Simulation summary

compound; symmetry; system; method; remark; result; measured
SrRu₂S₄O₂; C2, #5; -1% biaxial strain in the (001) plane; PBEsol+DMFT; -; Sommerfeld coefficient γ 8.523 mJ/(mol K²); -
Ni-Cu-Zn compound Ni₂CuZn₆; P3̄m1, #164; -; r2SCAN; -; "E above hull 52 meV per atom; atomisation energy per atom 2.59 eV atom⁻¹; density of states at the Fermi level 0.37 per eV per atom; γ_bare 7.83 mJ/(mol K²); calculated density 8.46 g/cm³"; -
cobalt boride (Co₃B); Pnma, #62; double counting: fixed, bands: pbesol, kelvin: 600; PBEsol+DMFT at 600 K with a fixed double counting, paramagnetic; -; "PM-state E_gap (DMFT) 0.0 eV; correlation-induced mass enhancement calculated with DMFT 1.88; Sommerfeld coefficient γ per formula unit from DMFT 41.3 mJ/(mol K²); largest long-time local moment (z component, paramagnetic DMFT) 0.54 Bohr magnetons; largest equal-time local moment ⟨m_z²⟩^(1/2) from dynamical mean-field theory (DMFT) 1.53 Bohr magnetons"; Co3B (Pnma): band gap 0 eV (a metal, no gap), Sommerfeld coefficient 21.148 mJ/(mol K²)
Eu-Pd-Sn compound EuPd₂Sn₂; P4/nmm, #129; -; r2SCAN; -; "E above hull 0.0 meV per atom; atomisation energy per atom 4.14 eV atom⁻¹; density of states at the Fermi level 0.63 per eV per atom; γ_bare 7.40 mJ/(mol K²); calculated density 8.82 g/cm³; formation energy per atom including spin-orbit coupling -0.759 eV atom⁻¹"; -
Hf-Zr-Rh-Cu compound HfZrRhCu; Amm2, #38; -; r2SCAN; -; "E above hull 34 meV per atom; atomisation energy per atom 5.87 eV atom⁻¹; density of states at the Fermi level 0.82 per eV per atom; γ_bare 7.76 mJ/(mol K²); calculated density 10.29 g/cm³; formation energy per atom including spin-orbit coupling -0.524 eV atom⁻¹"; -
VRuIrPt; Pmmm; -; PBEsol+DMFT; -; Sommerfeld coefficient γ 5.092 mJ/(mol K²); -
LaMn₂GeC; Cmcm, #63; -; r2SCAN; -; "E above hull 59 meV per atom; atomisation energy per atom 4.77 eV atom⁻¹; density of states at the Fermi level 0.47 per eV per atom; γ_bare 5.50 mJ/(mol K²); calculated density 6.56 g/cm³"; -
BaAc2Mn2O7; I4/mmm; -; r²SCAN+U; -; "E above hull 1 meV per atom; density of states at the Fermi level 0.08 per eV per atom; γ_bare 2.4 mJ/(mol K²); calculated density 8.01 g/cm³; formation energy per atom including spin-orbit coupling -2.995 eV atom⁻¹"; -
Co₉Ge₄B₂; I4̄2m, #121; -; r²SCAN+DMFT at 600 K with a fixed double counting; -; "spectral weight on magnetic ions normalised to the total at the poorer edge of the DMFT energy gap, assigned 0 if there is no gap or a broad band sets it 0.00 %; electronic heat capacity coefficient by DMFT 50.7 mJ/(mol K²)"; -
Sr-Au-Al compound Sr₂Au₂Al; C2/c, #15; -; r2SCAN; -; "E above hull 49 meV per atom; atomisation energy per atom 3.49 eV atom⁻¹; density of states at the Fermi level 0.60 per eV per atom; γ_bare 7.10 mJ/(mol K²); calculated density 7.50 g/cm³; formation energy per atom including spin-orbit coupling -0.702 eV atom⁻¹"; -
Cu₅Zn₈ with 2 of 10 Cu atoms replaced by Fe; -; -; r2SCAN; -; "(V_compound − V_elements)/V_elements -2.49 %; formation energy (E_form) -0.0558 eV/atom; energy above competing phases 0.045 eV/atom"; -
Sc-Al-Ru compound ScAlRu₂; Fm3̄m, #225; -; r2SCAN; -; "average linear thermal expansion coefficient at 300 K 8.903 ×10⁻⁶ K⁻¹; mode-averaged Grüneisen parameter at T = 300 K 1.828; heat capacity Cp at 300 K 95.60 J/(mol K); entropy at 298.15 K 118.08 J/(mol K)"; -
a-FeNbB (atomic ratio Fe:Nb:B = 72:16:12); -; -; r2SCAN; a learned potential made the glass; "vibrational entropy at 300 K 3.31 k_B per atom; ZPE 42.7 meV per atom"; -
CuSeO₄; Pnma, #62; -; r2SCAN; -; "phonon entropy at 50 K 9.6 J/(mol K); phonon entropy at 100 K 33.6 J/(mol K); phonon entropy at 200 K 82.2 J/(mol K); phonon entropy at 298 K 121.8 J/(mol K); phonon entropy at 600 K 208.8 J/(mol K); phonon entropy at 1000 K 280.8 J/(mol K)"; -
strontium zinc germanide (SrZnGe₂); Cmcm, #63; -; r2SCAN; -; "E above hull 20 meV per atom; atomisation energy per atom 3.21 eV atom⁻¹; density of states at the Fermi level 0.26 per eV per atom; γ_bare 2.44 mJ/(mol K²); calculated density 5.61 g/cm³"; -
beryllium molybdenum oxide (BeMoO₄); P1̄, #2; -; r²SCAN+rVV10, harmonic, at constant volume; -; harmonic phonon specific heat Cph at 298 K using the r2SCAN functional 97.8 J/(mol K); -